First-principles data

When Al2 In1 S6 Sn1 (C2/c, monoclinic) is calculated with DFT-r2SCAN, the volume of the unit cell is 884.8 Å³ and the number of atoms in the cell is 40.
When Co2 Ge1 Mn2 Si1 (P21/m, monoclinic) is calculated with DFT-r2SCAN, the volume of the unit cell is 149.9 Å³ and the number of formula units Z is 2.